Simulation summary

Compound	Symmetry	Method	Result
Ta10CoCu	C2/m	PBEsol+DMFT	γ 26.29 mJ/(mol K²)
Sr2AlSn3	Cm	r²SCAN	E_hull 93 meV per atom; E_coh per atom 3.30 eV/atom; Fermi-level density of states 0.43 per eV per atom; Sommerfeld constant without mass enhancement 6.12 mJ/(mol K²); D_calc 5.23 g/cm3; ΔHf (incl. SOC) -0.474 eV/atom